Simulation summary

Within r2SCAN, orthorhombic Nb3Ir5 [Cmmm, orthorhombic] is found to have a mean Bader charge (Nb) of 1.41 e and a mean Bader charge (Ir) of -0.85 e. rhombohedral CsLaZn2Cl8 [R-3, rhombohedral] was studied in r²SCAN+rVV10, where its mean Bader charge (Cs) equals 0.89 e, its mean Bader charge (La) equals 2.15 e, its mean Bader charge (Zn) equals 1.17 e and its mean Bader charge (Cl) equals -0.67 e. Within r2SCAN, orthorhombic Ho2Ni2In [Cmmm, orthorhombic] is found to have a mean Bader charge (Ho) of 1.46 e, a mean Bader charge (Ni) of -1.03 e and a mean Bader charge (In) of -0.85 e. Within r2SCAN, hexagonal ThMgZn [P-62m, hexagonal] is found to have a mean Bader charge (Th) of 1.02 e, a mean Bader charge (Mg) of 1.31 e and a mean Bader charge (Zn) of -2.33 e. tetragonal ScNbGe [I4/mmm, tetragonal] was studied in r2SCAN, where its mean Bader charge (Sc) equals 1.50 e, its mean Bader charge (Nb) equals 0.34 e and its mean Bader charge (Ge) equals -1.84 e. Within r²SCAN+U, quadruple perovskite SrCu3Fe4O12 is found to have a mean Bader charge (Sr) of 1.60 e, a mean Bader charge (Cu) of 1.33 e, a mean Bader charge (Fe) of 1.94 e and a mean Bader charge (O) of -1.11 e. Within r2SCAN, tetragonal Ag2RhF6 [P4_2/mnm, tetragonal] is found to have a mean Bader charge (Ag) of 0.97 e, a mean Bader charge (Rh) of 1.86 e and a mean Bader charge (F) of -0.63 e. trigonal YScPt2Ga2 [P-3m1, trigonal] was studied in r2SCAN, where its mean Bader charge (Y) equals 1.81 e, its mean Bader charge (Sc) equals 1.62 e, its mean Bader charge (Pt) equals -1.78 e and its mean Bader charge (Ga) equals 0.06 e. monoclinic OsSeS [P2_1/c, monoclinic] was studied in r2SCAN, where its mean Bader charge (Os) equals 0.59 e, its mean Bader charge (Se) equals -0.16 e and its mean Bader charge (S) equals -0.43 e. Within r²SCAN+rVV10, orthorhombic MnSn2Se3 [Pnma, orthorhombic] is found to have a mean Bader charge (Mn) of 1.08 e, a mean Bader charge (Sn) of 0.93 e and a mean Bader charge (Se) of -0.98 e. Within r2SCAN, tetragonal Y5Mg4Ga [P4/mmm, tetragonal] is found to have a mean Bader charge (Y) of 1.10 e, a mean Bader charge (Mg) of -0.89 e and a mean Bader charge (Ga) of -1.95 e. orthorhombic Y3Ag4Ge4 [Immm, orthorhombic] was studied in r2SCAN, where its mean Bader charge (Y) equals 1.70 e, its mean Bader charge (Ag) equals -0.41 e and its mean Bader charge (Ge) equals -0.86 e. tetragonal Hf4RhZn [P4/mmm, tetragonal] was studied in r2SCAN, where its mean Bader charge (Hf) equals 0.69 e, its mean Bader charge (Rh) equals -1.68 e and its mean Bader charge (Zn) equals -1.09 e. C6H4N2O6 [P21/c] was studied in r²SCAN+rVV10, where its mean Bader charge (C) equals 0.36 e, its mean Bader charge (H) equals 0.41 e, its mean Bader charge (O) equals -0.73 e and its mean Bader charge (N) equals 0.30 e. Within r2SCAN, Sc2FeAuC [P4/mmm] is found to have a mean Bader charge (Sc) of 1.69 e, a mean Bader charge (Fe) of 0.25 e, a mean Bader charge (Au) of -1.74 e and a mean Bader charge (C) of -1.89 e. Within r2SCAN, orthorhombic BaSr2F8 [Immm, orthorhombic] is found to have a mean Bader charge (Ba) of 1.74 e, a mean Bader charge (Sr) of 1.74 e and a mean Bader charge (F) of -0.65 e. orthorhombic LiTlThSe3 [Cmcm, orthorhombic] was studied in r²SCAN+rVV10, where its mean Bader charge (Li) equals 0.87 e, its mean Bader charge (Tl) equals 0.61 e, its mean Bader charge (Th) equals 2.23 e and its mean Bader charge (Se) equals -1.24 e. monoclinic Ni3Pd2Pt3 [C2/m, monoclinic] was studied in r2SCAN, where its mean Bader charge (Ni) equals 0.41 e, its mean Bader charge (Pd) equals -0.07 e and its mean Bader charge (Pt) equals -0.36 e. Within r2SCAN, monoclinic Ca3AuAl3 [C2/m, monoclinic] is found to have a mean Bader charge (Ca) of 1.35 e, a mean Bader charge (Au) of -2.65 e and a mean Bader charge (Al) of -0.47 e. monoclinic CsRb2BP2 [C2/c, monoclinic] was studied in r²SCAN+rVV10, where its mean Bader charge (Cs) equals 0.74 e, its mean Bader charge (Rb) equals 0.78 e, its mean Bader charge (B) equals -1.14 e and its mean Bader charge (P) equals -0.58 e. Within r²SCAN+rVV10, trigonal Ba3P2 (barium phosphide) [P-3m1, trigonal] is found to have a mean Bader charge (Ba) of 1.27 e and a mean Bader charge (P) of -1.91 e. Within r²SCAN+rVV10, ZrSn2F8 [C2/m] is found to have a mean Bader charge (Zr) of 2.89 e, a mean Bader charge (Sn) of 1.64 e and a mean Bader charge (F) of -0.77 e. Within r²SCAN+rVV10, monoclinic KLiMg2Br6 [C2/c, monoclinic] is found to have a mean Bader charge (K) of 0.85 e, a mean Bader charge (Li) of 0.90 e, a mean Bader charge (Mg) of 1.70 e and a mean Bader charge (Br) of -0.86 e. Within r²SCAN+rVV10, monoclinic SrLa3Bi4 [P2/c, monoclinic] is found to have a mean Bader charge (Sr) of 1.39 e, a mean Bader charge (La) of 1.55 e and a mean Bader charge (Bi) of -1.51 e.